| Formula | Space group | Theory | Cell volume (12 atoms) [Å³] |
|---|---|---|---|
| HfMoSiC3 | P3m1 | PET-OMat-S (machine-learned potential) | 157.4 |